{"compound": "TlPb2SbTe4", "space_group": "R-3m", "method": "r²SCAN", "volume of the unit cell (hexagonal axes, Z = 3) [Å³]": 840.2}
{"compound": "Sb2TeS2", "space_group": "Pnma", "method": "r2SCAN+rVV10", "volume of the unit cell [Å³]": 586.8, "number of atoms in the cell": 20, "volume per atom [Å³]": 29.34}